| Crystal | Symmetry | System | Theory | Remark | Result |
|---|---|---|---|---|---|
| Cr3C2 | Cmcm | +2.4% uniaxial strain along [010], other dimensions held | DFT (LDA) | - | DOS near E_F (about ±0.2 eV) 0.726 states/eV per atom |
| GaPSe2S2 | P222, no. 16 | - | DFT-HSE06 | - | net magnetization 0.00 μ_B/atom |
| TiCuZn2 | P4/mmm, no. 123 | - | DFT-r2SCAN | - | d_NN(Cu–Zn) 2.53 angstrom; d_NN(Ti–Zn) 2.78 angstrom |
| Ag2MgGeSe4 | I-4 | - | r²SCAN+SOC | The undoped crystal's own electrons and holes change the coefficient by 10 μV/K or more up to 10¹⁸ per cm³ at 900 K, and the second set's often at heavier doping and lower temperature too. Those values hang on the gap, and on giving electrons and holes the same relaxation time. r2SCAN usually makes a gap too narrow. HSE06 gives these bands a gap of 1.54 eV | intrinsic σ/τ at 600 K 0.00036 ×10¹⁸ per Ω m s; intrinsic σ/τ at 900 K 0.017 ×10¹⁸ per Ω m s |
| Hf3Ti3Ge2B | P-62m, no. 189 | partner: sapphire(0001) | DFT-r2SCAN | - | interfacial work of adhesion to the α-alumina (0001) surface, computed with r2SCAN 1.46 J m-2; wetting ratio on sapphire(0001) (r2SCAN) 0.30; r2SCAN interface energy with α-Al2O3(0001) 2.81 J m-2 |
| gray As | - | mobile holes (h⁺) | HSE06+SOC | - | S at carrier concentration 1e+18 cm⁻³ and T = 600 K 15 μV K⁻¹; S at carrier concentration 1e+19 cm⁻³ and T = 600 K 15 μV K⁻¹; S at carrier concentration 1e+20 cm⁻³ and T = 600 K 15 μV K⁻¹; S at carrier concentration 1e+21 cm⁻³ and T = 600 K 18 μV K⁻¹ |
| PbSn4SeTe4 | I4mm, no. 107 | - | PET-OMat-S (machine-learned potential) | - | lowest zone-center optical phonon frequency (negative if imaginary) -67.24 cm⁻¹ |
| In6PAs4Sb | P3m1, no. 156 | - | DFT-r2SCAN | - | lowest zone-center optical phonon frequency (negative if imaginary) 26.35 cm⁻¹; isotropic average of the lattice thermal conductivity tensor at room temperature 13.45 W/m-K; lattice thermal conductivity κ_⊥ (normal to c) at room temperature 15.07 W/m-K; isotropic average of the lattice thermal conductivity tensor at room temperature in the absence of isotopic disorder 13.48 W/m-K |